Simulation summary

formula & symmetry & system & measured & theory & remark & result \\
\hline
Sc7SiS5 & Cmcm, No. 63 & - & - & r²SCAN & - & unscreened plasma energy of the conduction electrons 2.36 eV; minimum principal-axis bare plasma energy ħω_p,min 1.94 eV; energy of the lowest-lying plasmon 18.75 eV; quasi-static Q_LSPR (−ε1/ε2) at 633 nm 0.61; solar absorptance at zero transmittance 46 %; luminous transmittance of a 10 nm thick film 53 % \\
P2S & P21/m, No. 11 & - & P4S2 (phase not stated): formation enthalpy -104 kJ/mol (298 K) & rev-vdW-DF2 & - & heat of formation -0.11 eV per atom \\
IrO2 on InGaAs2(110) & - & - & - & r²SCAN & - & interface energy -1.50 J/m2 \\
Mg6NiRh2 & P42/mnm & - & - & r²SCAN & - & reflectivity (450 nm) 49 %; reflectivity (550 nm) 52 %; reflectivity (633 nm) 55 %; reflectivity (650 nm) 56 % \\
BiGa2Se4 & P4/nnc, No. 126 & - & - & phonons at Γ and the response to a field (r2SCAN+rVV10) & - & εs (AMSET input) 16.1; effective energy of the polar optical phonons 21 meV \\
Zr2TiPt & P4/mmm, No. 123 & on the lattice of Zr2TiNi & - & r²SCAN & - & average DOS within approximately ±0.2 eV of the Fermi level 0.866 states/eV per atom; average Fermi velocity 3.035 10⁵ m/s \\
Sr2PtCu & Amm2 & - & - & r²SCAN & - & Sr 4d PDOS at EF (states/eV/Sr atom) 0.38; Pt 5d PDOS at EF (states/eV/Pt atom) 0.14; Cu 3d PDOS at EF (states/eV/Cu atom) 0.052 \\
NiAu2ScO6 & C2/c, No. 15 & - & - & r2SCAN+U & - & O 2p electron count per atom (filled states) 4.9; occupied O 2p band centre relative to EF -3.13 eV \\
Hg0.3125Zn0.6875S/Ge on Ge(110) & - & - & - & HSE06 + spin-orbit coupling & - & valence-band offset (Hg0.3125Zn0.6875S minus Ge) -1.616 eV; theoretical band gap Eg of Hg0.3125Zn0.6875S 1.912 eV; theoretical band gap Eg of Ge 0.716 eV \\
LiNaBi2Se4 & P2/m, No. 10 & - & - & evGW@r2SCAN & - & theoretical minimum vertical band gap 1.924 eV \\
Cu3Mg3(AsO4)4 & P21/c & - & - & r2SCAN shifted to the HSE06 gap & - & photon energy hν at the 1 per micron onset of direct absorption 3.82 eV; theoretical excess of the optical onset over the energy gap 0.14 eV; photon energy hν at the 10 per micron onset of direct absorption 3.96 eV; α_dir(589 nm) 0.00 per μm; photovoltaic efficiency limit of a 0.5 μm film from direct optical transitions 0.2 % \\
F-43m InSb(110) on F-43m TiCoSb(110) & - & - & - & r2SCAN+rVV10 & - & work of separation (WoS) 1.44 J/m2; shortest nearest-neighbour distance across the interface 2.42 Å; interface dipole (ID) 0.03 eV \\
CuInSiS4 & I-4, No. 82 & -1% biaxial strain in the (001) plane & - & r2SCAN+D4 & without LO-TO splitting & highest-frequency Γ mode without LO–TO splitting 524 cm^-1 \\
YVMnSi2 & I-4m2, No. 119 & - & - & r²SCAN & - & Mn-site Vzz 2.90 ×10²¹ V/m²; Mn quadrupolar asymmetry parameter ηQ 0.00; absolute value of the nuclear quadrupole coupling constant of manganese 23.2 MHz; highest NQR transition frequency for Mn 6.95 MHz; Si-site Vzz -2.09 ×10²¹ V/m²; Si quadrupolar asymmetry parameter ηQ 0.99 \\
Ba2BiIrO6 & P-1 & - & - & PBEsol+U & - & ε(0) 51.6 \\
MgIrO4 & Pnc2, No. 30 & - & - & r²SCAN & - & Pugh's ratio B/G 1.83; longitudinal elastic wave velocity (vl) 6.21 km/s; vt 3.50 km/s; vm 3.89 km/s; Debye temperature θD 526 K; κ_min 1.5 W/(m K) \\